Calculated properties

orthorhombic Pd5Au (Cmmm, no. 65) by r2SCAN+rVV10 => conventional cell volume 182.2 Å³, number of formula units Z 2
Bi12SnO20 (I23) by PBEsol => cell volume V 1058 Å³, number of atoms in the cell 66